First-principles data

With r2SCAN, we obtain for RuCuZn$_{2}$ intermetallic (Fm-3m, No. 225) a distance to the convex hull of 85 meV atom⁻¹, an E$_{coh}$ of 3.34 eV/atom, a DOS at the Fermi level of 0.25 per eV per atom, a bare Sommerfeld coefficient of 2.36 mJ/(mol K²) and a theoretical density of 9.53 g cm⁻³.

With r2SCAN, we obtain for Sr$_{2}$Co$_{2}$As$_{2}$N (C2/m, No. 12) a distance to the convex hull of 0.0 meV atom⁻¹, an E$_{coh}$ of 4.12 eV/atom, a DOS at the Fermi level of 0.39 per eV per atom, a bare Sommerfeld coefficient of 6.51 mJ/(mol K²) and a theoretical density of 5.73 g cm⁻³.

Calculations on YInBi intermetallic (I4/mmm, No. 139) with r2SCAN+rVV10 yield a distance to the convex hull of 121 meV atom⁻¹, an E$_{coh}$ of 3.82 eV/atom, a DOS at the Fermi level of 0.46 per eV per atom, a bare Sommerfeld coefficient of 3.24 mJ/(mol K²), a theoretical density of 8.13 g cm⁻³ and a DFT+SOC formation energy of -0.637 eV/atom.

With r2SCAN, we obtain for FeCoGa intermetallic (I4mm, No. 107) a distance to the convex hull of 93 meV atom⁻¹, an E$_{coh}$ of 4.19 eV/atom, a DOS at the Fermi level of 0.46 per eV per atom, a bare Sommerfeld coefficient of 3.27 mJ/(mol K²) and a theoretical density of 8.41 g cm⁻³.

With r2SCAN, we obtain for Ta14WSn (Cmmm) a distance to the convex hull of 50 meV atom⁻¹, an E$_{coh}$ of 7.68 eV/atom, a DOS at the Fermi level of 1.06 per eV per atom, a bare Sommerfeld coefficient of 40.0 mJ/(mol K²), a theoretical density of 16.32 g cm⁻³ and a DFT+SOC formation energy of -0.017 eV/atom.

Calculations on LaSe$_{3}$ (lanthanum selenide) (Cmcm, No. 63) with r2SCAN+rVV10 yield a distance to the convex hull of 85 meV atom⁻¹, an E$_{coh}$ of 4.53 eV/atom, a DOS at the Fermi level of 0.18 per eV per atom, a bare Sommerfeld coefficient of 1.68 mJ/(mol K²) and a theoretical density of 6.14 g cm⁻³.

Calculations on NiRh$_{6}$Cu intermetallic (C2/m, No. 12) with r2SCAN yield a distance to the convex hull of 24 meV atom⁻¹, an E$_{coh}$ of 5.13 eV/atom, a DOS at the Fermi level of 0.96 per eV per atom, a bare Sommerfeld coefficient of 18.08 mJ/(mol K²) and a theoretical density of 11.67 g cm⁻³.

Calculations on Sr2RhCu3 (Fmmm) with r2SCAN yield a distance to the convex hull of 66 meV atom⁻¹, an E$_{coh}$ of 3.54 eV/atom, a DOS at the Fermi level of 0.41 per eV per atom, a bare Sommerfeld coefficient of 5.82 mJ/(mol K²) and a theoretical density of 5.93 g cm⁻³.

Calculations on Sr$_{2}$Ag$_{2}$BiAs (strontium silver bismuth arsenide) (P-6m2, No. 187) with r2SCAN+rVV10 yield a distance to the convex hull of 36 meV atom⁻¹, an E$_{coh}$ of 3.42 eV/atom, a DOS at the Fermi level of 0.017 per eV per atom, a bare Sommerfeld coefficient of 0.24 mJ/(mol K²), a theoretical density of 6.90 g cm⁻³ and a DFT+SOC formation energy of -0.772 eV/atom.

Calculations on Fe$_{3}$Co$_{2}$Ir$_{4}$ intermetallic (C2/m, No. 12) with r2SCAN yield a distance to the convex hull of 104 meV atom⁻¹, an E$_{coh}$ of 5.82 eV/atom, a DOS at the Fermi level of 0.69 per eV per atom, a bare Sommerfeld coefficient of 14.67 mJ/(mol K²), a theoretical density of 15.07 g cm⁻³ and a DFT+SOC formation energy of -0.048 eV/atom.

Calculations on MnAu$_{4}$In intermetallic (P4/mmm, No. 123) with r2SCAN yield a distance to the convex hull of 38 meV atom⁻¹, an E$_{coh}$ of 3.43 eV/atom, a DOS at the Fermi level of 0.29 per eV per atom, a bare Sommerfeld coefficient of 4.14 mJ/(mol K²), a theoretical density of 14.7 g cm⁻³ and a DFT+SOC formation energy of -0.217 eV/atom.

Calculations on Zn$_{3}$Ga$_{13}$ intermetallic (Cm, No. 8) with r2SCAN yield a distance to the convex hull of 103 meV atom⁻¹, an E$_{coh}$ of 2.48 eV/atom, a DOS at the Fermi level of 0.38 per eV per atom, a bare Sommerfeld coefficient of 14.2 mJ/(mol K²) and a theoretical density of 6.51 g cm⁻³.

Calculations on Sc$_{6}$Pt$_{2}$In intermetallic (Immm, No. 71) with r2SCAN yield a distance to the convex hull of 58 meV atom⁻¹, an E$_{coh}$ of 5.02 eV/atom, a DOS at the Fermi level of 0.81 per eV per atom, a bare Sommerfeld coefficient of 17.19 mJ/(mol K²), a theoretical density of 6.55 g cm⁻³ and a DFT+SOC formation energy of -0.805 eV/atom.

With r2SCAN, we obtain for LaCu2Ga2 (I4/mmm) a distance to the convex hull of 15 meV atom⁻¹, an E$_{coh}$ of 3.96 eV/atom, a DOS at the Fermi level of 0.55 per eV per atom, a bare Sommerfeld coefficient of 6.45 mJ/(mol K²) and a theoretical density of 7.32 g cm⁻³.

Calculations on Ca$_{2}$Ir$_{2}$Zn$_{3}$Al intermetallic (Cm, No. 8) with r2SCAN yield a distance to the convex hull of 100 meV atom⁻¹, an E$_{coh}$ of 3.79 eV/atom, a DOS at the Fermi level of 0.44 per eV per atom, a bare Sommerfeld coefficient of 8.24 mJ/(mol K²), a theoretical density of 7.39 g cm⁻³ and a DFT+SOC formation energy of -0.471 eV/atom.

Calculations on CaFe$_{5}$Si$_{3}$ (calcium iron silicide) (Cmcm, No. 63) with r2SCAN yield a distance to the convex hull of 68 meV atom⁻¹, an E$_{coh}$ of 4.62 eV/atom, a DOS at the Fermi level of 0.49 per eV per atom, a bare Sommerfeld coefficient of 10.44 mJ/(mol K²) and a theoretical density of 5.12 g cm⁻³.

Calculations on BaSr$_{2}$Cu intermetallic (Pnna, No. 52) with r2SCAN yield a distance to the convex hull of 79 meV atom⁻¹, an E$_{coh}$ of 2.35 eV/atom, a DOS at the Fermi level of 0.96 per eV per atom, a bare Sommerfeld coefficient of 9.04 mJ/(mol K²) and a theoretical density of 3.27 g cm⁻³.

With r2SCAN, we obtain for U4PS3 (R-3m) a distance to the convex hull of 2 meV atom⁻¹, an E$_{coh}$ of 5.94 eV/atom, a DOS at the Fermi level of 0.85 per eV per atom, a bare Sommerfeld coefficient of 16.08 mJ/(mol K²), a theoretical density of 10.24 g cm⁻³ and a DFT+SOC formation energy of -1.677 eV/atom.

With r2SCAN, we obtain for SrRh$_{2}$Sn intermetallic (P6$_{3}$/mmc, No. 194) a distance to the convex hull of 70 meV atom⁻¹, an E$_{coh}$ of 4.47 eV/atom, a DOS at the Fermi level of 0.34 per eV per atom, a bare Sommerfeld coefficient of 3.20 mJ/(mol K²), a theoretical density of 7.47 g cm⁻³ and a DFT+SOC formation energy of -0.487 eV/atom.

Calculations on CePd2Si2 (I4/mmm, tetragonal) with r2SCAN yield a distance to the convex hull of 0.0 meV atom⁻¹, an E$_{coh}$ of 5.24 eV/atom, a DOS at the Fermi level of 0.63 per eV per atom, a bare Sommerfeld coefficient of 7.40 mJ/(mol K²) and a theoretical density of 7.66 g cm⁻³. As measured, it has a Sommerfeld coefficient of 131 mJ/(mol K²).

Calculations on Nb$_{2}$V$_{3}$W$_{6}$ intermetallic (C2/m, No. 12) with r2SCAN yield a distance to the convex hull of 40 meV atom⁻¹, an E$_{coh}$ of 6.84 eV/atom, a DOS at the Fermi level of 0.59 per eV per atom, a bare Sommerfeld coefficient of 15.3 mJ/(mol K²), a theoretical density of 13.99 g cm⁻³ and a DFT+SOC formation energy of -0.034 eV/atom.

With r2SCAN, we obtain for La$_{2}$Ru$_{3}$Si$_{5}$ (lanthanum ruthenium silicide) (P4/mnc, No. 128) a distance to the convex hull of 0.0 meV atom⁻¹, an E$_{coh}$ of 5.86 eV/atom, a DOS at the Fermi level of 0.40 per eV per atom, a bare Sommerfeld coefficient of 9.4 mJ/(mol K²) and a theoretical density of 6.91 g cm⁻³.

Calculations on YSc$_{2}$P$_{3}$ (yttrium scandium phosphide) (P-3m1, No. 164) with r2SCAN yield a distance to the convex hull of 19 meV atom⁻¹, an E$_{coh}$ of 5.46 eV/atom, a DOS at the Fermi level of 0.10 per eV per atom, a bare Sommerfeld coefficient of 1.38 mJ/(mol K²) and a theoretical density of 3.73 g cm⁻³.

With r2SCAN, we obtain for Sr$_{2}$CaNi$_{7}$B$_{2}$ (strontium calcium nickel boride) (R-3m, No. 166) a distance to the convex hull of 22 meV atom⁻¹, an E$_{coh}$ of 4.44 eV/atom, a DOS at the Fermi level of 0.20 per eV per atom, a bare Sommerfeld coefficient of 5.6 mJ/(mol K²) and a theoretical density of 6.41 g cm⁻³.

Calculations on SiTe (R-3m) with r2SCAN+rVV10 yield a distance to the convex hull of 135 meV atom⁻¹, an E$_{coh}$ of 3.61 eV/atom, a DOS at the Fermi level of 0.07 per eV per atom, a bare Sommerfeld coefficient of 0.32 mJ/(mol K²), a theoretical density of 5.00 g cm⁻³ and a DFT+SOC formation energy of 0.061 eV/atom.

With r2SCAN, we obtain for Hf$_{5}$Co$_{4}$Ru intermetallic (P4/mmm, No. 123) a distance to the convex hull of 8 meV atom⁻¹, an E$_{coh}$ of 6.20 eV/atom, a DOS at the Fermi level of 0.38 per eV per atom, a bare Sommerfeld coefficient of 8.9 mJ/(mol K²), a theoretical density of 12.66 g cm⁻³ and a DFT+SOC formation energy of -0.506 eV/atom.

Calculations on LaCu2Ga (R-3m) with r2SCAN yield a distance to the convex hull of 46 meV atom⁻¹, an E$_{coh}$ of 3.99 eV/atom, a DOS at the Fermi level of 0.67 per eV per atom, a bare Sommerfeld coefficient of 6.28 mJ/(mol K²) and a theoretical density of 7.15 g cm⁻³.

With r2SCAN, we obtain for Y$_{6}$GaP$_{2}$S$_{3}$ (C2/m, No. 12) a distance to the convex hull of 34 meV atom⁻¹, an E$_{coh}$ of 5.51 eV/atom, a DOS at the Fermi level of 0.25 per eV per atom, a bare Sommerfeld coefficient of 7.2 mJ/(mol K²) and a theoretical density of 4.66 g cm⁻³.

With r2SCAN, we obtain for Pd$_{7}$CuP$_{2}$ (palladium copper phosphide) (I4/mmm, No. 139) a distance to the convex hull of 53 meV atom⁻¹, an E$_{coh}$ of 4.32 eV/atom, a DOS at the Fermi level of 0.45 per eV per atom, a bare Sommerfeld coefficient of 10.6 mJ/(mol K²) and a theoretical density of 9.78 g cm⁻³.

Calculations on MnFeO$_{4}$ (manganese iron oxide) (P2/c, No. 13) with r2SCAN+U yield a distance to the convex hull of 125 meV atom⁻¹, a DOS at the Fermi level of 0.23 per eV per atom, a bare Sommerfeld coefficient of 3.18 mJ/(mol K²) and a theoretical density of 5.08 g cm⁻³.

With r2SCAN, we obtain for Sc3RuPt2 (P-3m1) a distance to the convex hull of 36 meV atom⁻¹, an E$_{coh}$ of 6.06 eV/atom, a DOS at the Fermi level of 0.62 per eV per atom, a bare Sommerfeld coefficient of 8.70 mJ/(mol K²), a theoretical density of 10.11 g cm⁻³ and a DFT+SOC formation energy of -1.083 eV/atom.

With r2SCAN, we obtain for EuIn$_{2}$Pb intermetallic (P4/mmm, No. 123) a distance to the convex hull of 10 meV atom⁻¹, an E$_{coh}$ of 2.93 eV/atom, a DOS at the Fermi level of 0.55 per eV per atom, a bare Sommerfeld coefficient of 5.24 mJ/(mol K²), a theoretical density of 8.92 g cm⁻³ and a DFT+SOC formation energy of -0.495 eV/atom.